Computed values

Compound & Space group & Functional & Result \\
\hline
MnAg2Se3 & C2/c & DFT (r2SCAN) & magnetisation 0.30 T; spin polarisation at Fermi level 60 % \\
Fe4(P4O13)(PO4)(P2O7) & P-1 & r²SCAN+U & magnetisation 0.13 T \\
MnH2Cl2 & C2/m & r²SCAN+U+rVV10 & magnetisation 0.61 T \\
TiCrSe4 & P2/m & r²SCAN+rVV10 & magnetisation 0.22 T; spin polarisation at Fermi level 48 % \\
VMg30CuO32 & P4/mmm & r²SCAN+U & magnetisation 0.039 T; spin polarisation at Fermi level 100 % \\
PuRb2Cl5 & Pnma & r²SCAN+U & magnetisation 0.24 T \\
ScCuEuSe2S & Cmcm & DFT (r2SCAN) & magnetisation 0.65 T \\
Mn4LaGe6 & Cm & DFT (r2SCAN) & magnetisation 0.41 T; spin polarisation at Fermi level -80 % \\